Calculated properties

We ran r2SCAN+rVV10 on C14H8Mn2N12W (P-1) and found that its atomisation energy per atom including spin-orbit effects is 5.33 eV per atom.

When CuZnIrO₄ (Imma) is calculated with r2SCAN meta-GGA, the atomisation energy per atom including spin-orbit effects is 4.33 eV per atom.

We ran r2SCAN meta-GGA on KNaLaTaO₅ (P4/nmm) and found that its atomisation energy per atom including spin-orbit effects is 6.05 eV per atom.

When MgIrCl6 (C2) is calculated with r2SCAN+rVV10, the atomisation energy per atom including spin-orbit effects is 3.32 eV per atom.